| compound | space group | method | remark | directional harmonic mean hole mass ⟨1/m_h*⟩⁻¹ [m₀] |
|---|---|---|---|---|
| zinc cadmium tin oxide (ZnCdSn2O6) | #8 | DFT (PBEsol) | doubtful | 2.239 |
| scandium gallium nitride (Sc2GaN3) | #139 | DFT-LDA | doubtful: the gap is so narrow that the bands may be inverted | 0.339 |